Calculated properties

[r2SCAN+rVV10] TlBiCdBr₆ (space group P3̄1c, #163): calculated direct band gap with SOC = 2.22 eV
[r2SCAN] BaHI₃O₉ (space group P2₁/c, #14): calculated direct band gap with SOC = 3.83 eV
[r2SCAN+rVV10] CaSb₂S₄ (space group C2, #5): calculated direct band gap with SOC = 1.66 eV
[r2SCAN] CaHfGeO₅ (space group C2/c, #15): calculated direct band gap with SOC = 4.51 eV
[r2SCAN+rVV10] KAgHgCl₄ (space group P2₁/m, #11): calculated direct band gap with SOC = 2.27 eV